Computed values

* (010)-oriented α-La₂WO₆ surface, 8.8 Å film: r2SCAN surface IP 6.58 eV
* Ti2Mo2Ru (space group I4/mmm), (110) surface, 8.7 Å film: PBEsol surface energy σ 2.78 J/m²
* Cs₄FeO₃ (space group P-1): r2SCAN+U+rVV10 G-modulus 9.7 GPa, elastic modulus 26.1 GPa, Poisson's coefficient ν 0.35, crystal density 5.10 g cm⁻³, B 29.2 GPa, universal anisotropy index A^U 1.2
* Ir₃Ge₇(110) (Im-3m) grown on Si₂CN₄(100) (Aea2): r2SCAN+rVV10 shortest interatomic distance across the interface 1.93 Å, interface dipole barrier -0.35 eV
* LaAgZnGa2 (space group I-4m2): HSE06 formation energy -0.53 eV per atom
* Ni3Ag3Ga2 (space group Pmmm): LDA (remark: doubtful: it includes the strain energy of another functional's geometry) formation energy -0.08 eV per atom
* Ca₄As₃ (space group Pbam), Se atom occupying an As lattice site, site 8i at 0.16 0.18 0.23: r2SCAN+rVV10 with HSE06 band edges (remark: further charges may be stable) no-phonon line energy for hole trapping by the defect in charge state 0 0.84 eV, relaxation energy E_rel (hole capture, initial charge 0) 0.53 eV, average phonon energy for hole capture in charge state 0 22 meV, Huang–Rhys factor (lower bound) for hole capture in the 0 charge state 24.0, classical barrier height E_b for nonradiative h⁺ capture at q = 0 0.04 eV
* sulphur dioxide (space group Aea2), +2% uniaxial strain along [010]: MACE-MPA-0+D3(BJ) (machine-learned potential) energy relative to the unstrained structure 0.286 meV per atom, uniaxial stress (+ tensile, − compressive) 0.251 GPa
* GeSi₂O₆ (space group C2): r2SCAN G-modulus 38 GPa, elastic modulus 88 GPa
* tetragonal garnet calcium metagermanate: r2SCAN electron DOS mass m_de 0.42 m₀, conduction-band effective DOS at 300 K 6.8e+18 cm^-3, spacing of the two lowest CBs 1.55 eV, hole eff. mass 7.8 m₀, valence band DOS mass 8.4 m₀, effective density of states in the valence band at 300 K 6.1e+20 cm^-3
* Y₃Si₅ON₉ (space group Pbcm): r2SCAN static k value 14.4
* Hf3PtAl3Ge2 (space group P-62m): PBEsol wavenumber of the lowest-lying optical phonon at the Brillouin zone centre (negative if imaginary) 48.16 1/cm
* RaAg2SiS4 (space group I222), on the lattice of RaAg2SiSe4: mBEEF electron effective mass m* 0.33 m₀
* CdIn (space group Cmcm): r2SCAN formation energy 0.00 eV per atom
* Co₃Pt₅ (space group P4/mmm): r2SCAN normalized volume derivative of the magnetic moment, (V/M)(dM/dV) 0.22, B 235 GPa
* Hg₂Cd₂ZnSe₅ (space group I-4m2): HSE06 + spin-orbit coupling intrinsic a-axis conductivity normalised by the relaxation time τ at 600 K 0.0046 ×10¹⁸ per Ω m s, intrinsic a-axis conductivity normalised by the relaxation time τ at 900 K 0.078 ×10¹⁸ per Ω m s, conductivity-to-relaxation-time ratio (undoped, c direction, 600 K) 0.0039 ×10¹⁸ per Ω m s, conductivity-to-relaxation-time ratio (undoped, c direction, 900 K) 0.064 ×10¹⁸ per Ω m s